DFT results

Crystal  Space group  Functional  Result
Mg3RuO5  C2/c  r²SCAN  unit-cell volume (Z = 4) 365.8 Å³
monoclinic Ca3 Co1 Mn1 O6  C2/c  r2SCAN+U  conventional cell volume (Z = 4) 506.9 Å³; volume per atom 11.52 Å³
hexagonal Mo1 S2 Se2 Ta1  P-6m2  r2SCAN+rVV10  unit cell volume (Z = 1) 120.7 Å³
rhombohedral Co5 Ru2  R-3m  r²SCAN  conventional cell volume (hexagonal axes, Z = 3) 250.0 Å³
paraelectric barium aluminate  -  PET-MAD-S 1.6+D3(BJ) (machine-learned potential)  cell volume V 206.2 Å³; number of atoms in the cell 14; volume per atom 14.73 Å³
cubic In1 Pt1 Ta1  F-43m  r²SCAN  unit cell volume 241.1 Å³; number of atoms in the cell 12
Ta8Al  C2/m  GGA-PBEsol  unit cell volume 315.1 Å³; number of atoms in the cell 18; volume per atom 17.51 Å³
orthorhombic Ca4 Ga3 Zn1  Pmm2  r²SCAN  unit cell volume 206.2 Å³; number of atoms in the cell 8
CsNbO3  R3m  GGA-PBE  cell volume V (hexagonal axes) 239.2 Å³; number of atoms in the cell 15; volume per atom 15.95 Å³
CoSe  P63/mmc  SevenNet-l3i5 (machine-learned potential)  unit-cell volume 58.35 Å³; number of formula units Z 2
KI  Fm-3m  revTPSS  unit-cell volume 367.6 Å³; number of formula units Z 4
rhombohedral Cu1 In4 P4 Se1  R3m  MACE-MPA-0 (machine-learned potential)  volume of the unit cell (hexagonal axes) 767.2 Å³; number of formula units Z 3